DFT results

r2SCAN+rVV10 run on 2H-NbLiSe2 (P6_3/mmc) finished: unit-cell volume = 144.5 Å³, number of atoms in the cell = 8, volume per atom = 18.06 Å³
DFT-r2SCAN run on InAg2Ge (P2_1/m) finished: unit-cell volume = 1620 Å³, number of formula units Z = 20
DFT-PBE run on CeB2S (P4/mmm) finished: unit-cell volume (Z = 3) = 198.0 Å³
SOGGA run on ordered Cd0.2Mg0.6Zn0.2S0.4Te0.6 (Cm) finished: unit-cell volume = 552.0 Å³, number of atoms in the cell = 20, volume per atom = 27.60 Å³
DFT-PBEsol run on LaMn2Si2N (Cmmm) finished: unit-cell volume = 166.2 Å³, number of atoms in the cell = 12
r2SCAN+rVV10 run on KCuGaF6 (P4/nmm) finished: unit-cell volume = 241.0 Å³, number of atoms in the cell = 18
DFT-PBEsol run on TiMg2GeN4 (Pmn2_1) finished: unit-cell volume (Z = 2) = 193.0 Å³
r2SCAN+rVV10 run on stannic chloride (P-43m) finished: unit-cell volume (5 atoms) = 147.9 Å³
DFT-r2SCAN run on Ag2La3Si4 (C2/m) finished: unit-cell volume (Z = 2) = 414.7 Å³
DFT-r2SCAN run on Sc2HfIn3 (P4/mmm) finished: unit-cell volume (Z = 1) = 131.1 Å³
DFT-PBEsol run on VCrC (P21212) finished: unit-cell volume (Z = 4) = 120.1 Å³
r2SCAN+rVV10 run on PtKRbC2 (P3m1) finished: unit-cell volume = 122.6 Å³, number of formula units Z = 1
SevenNet-0+D3(BJ) (machine-learned potential) run on ZnMg2Cl6 (C2/m) finished: unit-cell volume (18 atoms) = 397.6 Å³
DFT-r2SCAN run on ordered BaTe0.5S2.5 (Cmm2) finished: unit-cell volume (16 atoms) = 423.6 Å³
DFT-PBE run on YCaCsCl6 (P312) finished: unit-cell volume = 338.4 Å³, number of atoms in the cell = 9
r2SCAN+rVV10 run on Be5Te4Se (R3m) finished: unit-cell volume (hexagonal axes) = 639.6 Å³, number of formula units Z = 3, volume per atom = 21.32 Å³
DFT-PBEsol run on GaLuO3 (P6_3/mmc) finished: unit-cell volume (Z = 2) = 117.0 Å³, volume per atom = 11.70 Å³
MACE-MPA-0 (machine-learned potential) run on OsK3S4 (I4/mmm) (remark: doubtful: it relaxed to a cell whose proportions differ from the given one's by over 8%) finished: unit-cell volume = 504.6 Å³, number of formula units Z = 2
r2SCAN+D3(BJ) run on CdK2H2Br2 (P4/mmm) finished: unit-cell volume (7 atoms) = 175.4 Å³
PBE+U run on Na3AgFeO3 (Cc) finished: unit-cell volume = 514.6 Å³, number of formula units Z = 4
AM05 run on rutile hafnium dioxide (P4_2/mnm) finished: unit-cell volume (6 atoms) = 74.41 Å³
PBE+U run on Ba3Mo2MnO9 (P63/mmc) finished: unit-cell volume = 432.9 Å³, number of atoms in the cell = 30
PET-OMat-S+D3(BJ) (machine-learned potential) run on zirconium(IV) sulfide (P6_3mc) finished: unit-cell volume (Z = 2) = 132.3 Å³, volume per atom = 22.06 Å³
rev-vdW-DF2 run on TiVSe3Te (Cm) finished: unit-cell volume = 265.7 Å³, number of formula units Z = 2